When Y2ScZnO [P4/mmm, no. 123] is calculated with r²SCAN, the hyperbolic window width is 0.00 eV and the average interband contribution to Im(ε) in the 800–2500 nm range is 18. We ran r²SCAN on BaRhZn4 [Pmma] and found that its hyperbolic window width is 0.00 eV and its average interband contribution to Im(ε) in the 800–2500 nm range is 39. We ran r²SCAN on LaNiAsO [P4/nmm] and found that its hyperbolic window width is 0.95 eV and its average interband contribution to Im(ε) in the 800–2500 nm range is 1.4. We ran r²SCAN on Sc3TiIr4 [P4/mmm] and found that its hyperbolic window width is 0.00 eV and its average interband contribution to Im(ε) in the 800–2500 nm range is 34. When NiAl5 [P4/mmm, no. 123] is calculated with r²SCAN, the hyperbolic window width is 0.00 eV and the average interband contribution to Im(ε) in the 800–2500 nm range is 90. We ran r²SCAN on BaAu2ZnGa [I-4m2] and found that its hyperbolic window width is 0.00 eV and its average interband contribution to Im(ε) in the 800–2500 nm range is 32. We ran r²SCAN+rVV10 on 1T-TaS2 [P-3m1] and found that its hyperbolic window width is 0.39 eV and its average interband contribution to Im(ε) in the 800–2500 nm range is 5.1. When Au5Sn7 [C2/m, no. 12] is calculated with r²SCAN, the hyperbolic window width is 0.00 eV and the average interband contribution to Im(ε) in the 800–2500 nm range is 87. We ran r²SCAN on CuZnIn2 [Amm2, no. 38] and found that its hyperbolic window width is 0.00 eV and its average interband contribution to Im(ε) in the 800–2500 nm range is 47. When Mg14GaSb [Amm2, no. 38] is calculated with r²SCAN, the hyperbolic window width is 0.00 eV and the average interband contribution to Im(ε) in the 800–2500 nm range is 88. When SrMgZn [P4/nmm, no. 129] is calculated with r²SCAN, the hyperbolic window width is 0.00 eV and the average interband contribution to Im(ε) in the 800–2500 nm range is 26. When CaLaNiCu [Amm2] is calculated with r²SCAN, the hyperbolic window width is 0.00 eV and the average interband contribution to Im(ε) in the 800–2500 nm range is 36. When SrAg2Zn2 [I4/mmm] is calculated with r²SCAN, the hyperbolic window width is 0.00 eV and the average interband contribution to Im(ε) in the 800–2500 nm range is 35. When La4Ni2Au5 [P2/m, no. 10] is calculated with r²SCAN, the hyperbolic window width is 0.00 eV and the average interband contribution to Im(ε) in the 800–2500 nm range is 34. When Mg4Ag5Al [P4/mmm] is calculated with r²SCAN, the hyperbolic window width is 0.00 eV and the average interband contribution to Im(ε) in the 800–2500 nm range is 15. We ran r²SCAN on SrPdAl2 [Cmcm, no. 63] and found that its hyperbolic window width is 0.00 eV and its average interband contribution to Im(ε) in the 800–2500 nm range is 31. We ran r²SCAN on Sc4RuPd3 [P4/mmm, no. 123] and found that its hyperbolic window width is 0.00 eV and its average interband contribution to Im(ε) in the 800–2500 nm range is 27. When Sr4Pd2In3 [C2/m, no. 12] is calculated with r²SCAN, the hyperbolic window width is 0.00 eV and the average interband contribution to Im(ε) in the 800–2500 nm range is 35. We ran r²SCAN on Ca4MgIr [C2/c, no. 15] and found that its hyperbolic window width is 0.00 eV and its average interband contribution to Im(ε) in the 800–2500 nm range is 33. We ran r²SCAN on Y5Sc3Se8 [R-3m] and found that its hyperbolic window width is 0.00 eV and its average interband contribution to Im(ε) in the 800–2500 nm range is 3.9. We ran r²SCAN on LaNi2Zn3 [P6/mmm, no. 191] and found that its hyperbolic window width is 0.00 eV and its average interband contribution to Im(ε) in the 800–2500 nm range is 34. When KTiS2 [R-3m] is calculated with r²SCAN, the hyperbolic window width is 0.44 eV and the average interband contribution to Im(ε) in the 800–2500 nm range is 4.9. When Mg2NbPd8 [C2/m, no. 12] is calculated with r²SCAN, the hyperbolic window width is 0.00 eV and the average interband contribution to Im(ε) in the 800–2500 nm range is 43. We ran r²SCAN on Ni4GeSi [Pnma] and found that its hyperbolic window width is 0.00 eV and its average interband contribution to Im(ε) in the 800–2500 nm range is 34. We ran r²SCAN on Sr2IrO4 [I41/acd, no. 142] and found that its hyperbolic window width is 0.85 eV and its average interband contribution to Im(ε) in the 800–2500 nm range is 0.38. We ran r²SCAN on Ca2Ni3RhGa4 [P-4m2, no. 115] and found that its hyperbolic window width is 0.00 eV and its average interband contribution to Im(ε) in the 800–2500 nm range is 48. We ran r²SCAN on Pt2CuAg [R-3m] and found that its hyperbolic window width is 0.00 eV and its average interband contribution to Im(ε) in the 800–2500 nm range is 34. We ran r²SCAN on La6Mg2CoN [I4/m, no. 87] and found that its hyperbolic window width is 0.00 eV and its average interband contribution to Im(ε) in the 800–2500 nm range is 32. We ran r²SCAN on NaTl [P63/mmc, no. 194] and found that its hyperbolic window width is 0.00 eV and its average interband contribution to Im(ε) in the 800–2500 nm range is 43. When YMg2Pd4In [R-3m, no. 166] is calculated with r²SCAN, the hyperbolic window width is 0.00 eV and the average interband contribution to Im(ε) in the 800–2500 nm range is 29. We ran r²SCAN on Mg2Pt3In [Cmmm, no. 65] and found that its hyperbolic window width is 0.00 eV and its average interband contribution to Im(ε) in the 800–2500 nm range is 23. We ran r²SCAN on Mg4PdSn2 [Cmmm, no. 65] and found that its hyperbolic window width is 0.00 eV and its average interband contribution to Im(ε) in the 800–2500 nm range is 37.